alpha-Al2O3 in R-3c, Ca on Al's site next to a vacancy of Al by DFT (r2SCAN) (remark: Ca_Al–v_Al(0) can rearrange into a lower defect; Ca_Al–v_Al can rearrange into a lower defect; the host may rearrange around v_Al(+1); v_Al can rearrange into a lower defect) → pair binding energy ((Ca_{Al}–Va_{Al})^{0} from Ca_{Al}^{1-} + Va_{Al}^{1+}, positive means attraction) 1.31 eV
zincite (ZnO), (Li_{Zn}–Na_{Zn}) defect complex by DFT (r2SCAN) (remark: Li_Zn probably holds its hole too weakly here; a level of Na_Zn may be missing) → pair binding energy ((Li_{Zn}–Na_{Zn})^{2-} from Li_{Zn}^{1-} + Na_{Zn}^{1-}, positive means attraction) -0.51 eV